DFT results

tetragonal Ge2MnO6 (space group P4_2/mnm) / r2SCAN+U / rms displacement along one axis at 0 K (Mn): 0.032 Å / rms displacement along one axis at 0 K (Ge): 0.032 Å / rms displacement along one axis at 0 K (O): 0.049 Å
Sc4Ir2Cu (space group R-3m) / r2SCAN / field gradient Vzz (Cu): -0.11 ×10²¹ V/m² / field gradient's asymmetry (Cu): 0.00 / quadrupole coupling size (Cu): 0.595 MHz / highest NQR line (Cu): 0.297 MHz
a-As29Se15Te56 / r2SCAN+rVV10 (remark: a learned potential made the glass) / harmonic heat capacity (500 K): 0.235 J/(g K) / harmonic heat capacity (600 K): 0.235 J/(g K)
monoclinic InNaO6Si2 (space group C2/c), (001)-oriented surface, 5.1 Å film / vdW-DF2 / computed band gap: 1.03 eV
Ta8Zn (space group I4/mmm) / r2SCAN / elastic constant (C11): 237 GPa / elastic constant (C12): 192 GPa / elastic constant (C13): 152 GPa / elastic constant (C33): 261 GPa / elastic constant (C44): 76.9 GPa / elastic constant (C66): 68.3 GPa
hexagonal As2Cr3Fe3Si (space group P-62m) / r2SCAN / resistivity times mean free path along worst axis: 32.7 ×10⁻¹⁶ Ω m²
rutile O2Sn (space group P4_2/mnm), complex formed by Ta at the Sn position and H at an interstitial site / HSE06 / binding energy (positive if they attract) (Ta_Sn(+1) + H_i(+1) → Ta_Sn–H_i(+2)): -0.32 eV
ordered Hf0.5Zr0.5O2 (space group Pc), complex formed by an O interstitial and an O interstitial, an ordered alloy / r2SCAN (remark: the host may rearrange around O_i–O_i(+4); O_i–O_i(+4) may not be converged) / transition level above valence band (+4/+2): -0.01 eV
tetragonal In2PbSn (space group I-4m2), +2% uniaxial strain along [010], other dimensions held / PET-OMAD-S (machine-learned potential) (remark: doubtful: it relaxed to a cell whose proportions differ from the given one's by over 8%; without LO-TO splitting) / highest zone-center phonon: 89 cm⁻¹
tetragonal MoSbZn (space group I4mm) / r2SCAN / volume: 17.1 Å³ per atom
rhombohedral F3Mo (space group R-3c), at 300 K / r2SCAN+U / median free path (heat carriers): 24 nm / median speed (heat carriers): 3.0 km/s / median lifetime (heat carriers): 7.6 ps
AuCu3-type Sn3Yb, (111)-oriented surface, outermost layer Sn3Yb, subsurface Sn3Yb / r2SCAN / tensile surface stress averaged over directions: 1.2 N/m
HgCdTe2(100) [zincblende (110)]/Bi2S3(100) junction / r2SCAN+rVV10 with HSE06 band edges / valence offset (film less substrate): 1.05 eV / conduction offset (film less substrate): -0.139 eV
SrLa2PtO5 (space group P4/mbm), O vacancy, site 2b at 0 0 0.5 / HSE06 (remark: further charges may be stable; The perfect crystal gains by a distortion that a defect or a carrier set off in another calculation, so it is probably unstable at 0 K, and these numbers are for the undistorted form) / transition level above valence band (+2/0): 1.57 eV / transition level below conduction band (+2/0): 2.26 eV
tetragonal As4Au3CuSr2 (space group P-4m2) / r2SCAN / mean Bader basin volume (Sr): 18.9 Å³ / mean Bader basin volume (Cu): 15.3 Å³ / mean Bader basin volume (Au): 24.1 Å³ / mean Bader basin volume (As): 22.1 Å³
CoSnS (space group Pmn21) / r2SCAN / states at Fermi level with spin-orbit coupling: 0.41 per eV per atom
amorphous B11Co77Ta12 alloy / r2SCAN (remark: a learned potential made the glass) / harmonic heat capacity (100 K): 0.189 J/(g K) / harmonic heat capacity (150 K): 0.255 J/(g K) / harmonic heat capacity (200 K): 0.292 J/(g K) / harmonic heat capacity (250 K): 0.313 J/(g K) / harmonic heat capacity (300 K): 0.327 J/(g K) / harmonic heat capacity (400 K): 0.342 J/(g K)
rhombohedral IrNa3O8Tl3 (space group R-3m) / r2SCAN / field gradient Vzz (Na): 0.62 ×10²¹ V/m² / field gradient's asymmetry (Na): 0.50 / quadrupole coupling size (Na): 1.57 MHz / highest NQR line (Na): 0.817 MHz / field gradient Vzz (Tl): 25.7 ×10²¹ V/m²
NbPdBi (space group I4/mmm) / r2SCAN / electrons per atom (filled shells, Nb 4d): 4.3 / band centre from the Fermi level (filled shells, Nb 4d): -2.18 eV / electrons per atom (filled shells, Pd 4d): 9.2 / band centre from the Fermi level (filled shells, Pd 4d): -3.39 eV / electrons per atom (filled shells, Bi 6s): 1.7 / band centre from the Fermi level (filled shells, Bi 6s): -11.03 eV
monoclinic Ba4GeS4Se4Si (space group Pm), +1.5% uniaxial strain along [010] / r2SCAN / computed smallest direct gap: 2.600 eV
Zr2Ag3 (space group P4/nmm) / r2SCAN / largest atomic moment: 0.32 μB / magnetisation: 0.00 T / size of the spin polarisation at Fermi level: 0.00 % / lead of parallel spins over the best other order: -4 meV per magnetic atom
rhombohedral N3Y4 (space group R-3m), (01-18)-oriented surface / r2SCAN+rVV10 / work function: 2.49 eV
cubic AsRuV (space group F-43m), P at the As position, in the growth that favours it most / r2SCAN with HSE06 band edges / formation energy with Fermi level at valence band top (charge 0): 0.58 eV
Os(0001)/TaP(001) interface / r2SCAN+rVV10 / shortest distance across: 2.61 Å / contact potential: 0.846 eV